Calculated properties

Crystal; Space group; System; Method; Result
RuSnLi4O6; C2; -; r2SCAN meta-GGA; "hole mass (at 10° from [10−1]) 5.4 m_e; hole mass (at 11° from [101]) 7.1 m_e; hole mass (along b) 7.1 m_e"
(0001) SnNiTeO6 surface; P-31c; top layer Sn, then 3 O, from the bulk band edges; HSE06 hybrid DFT; surface ionization energy 7.0 eV